ordered Cd0.5Zn0.5Se in I-42d, #122, Eu atom occupying a Cd lattice site by r2SCAN+rVV10 with HSE06 band edges -> ZPL of the conduction-band-to-defect transition (initial charge state +1) 1.28 eV, E_rel (e⁻ capture at q = +1) 0.13 eV, vertical emission energy for radiative electron capture by the +1 state 1.15 eV, 300 K emission peak width (FWHM) for capture of a CBM electron by the +1 charge state 0.19 eV